At the r2SCAN meta-GGA level, alpha-CdIn2Se4 shows a volume of the unit cell (7 atoms) of 204.1 Å³. According to DFT-LDA, PtLi2H2 (I4/mmm, No. 139) has a unit cell volume of 92.09 Å³ and a number of formula units Z of 2.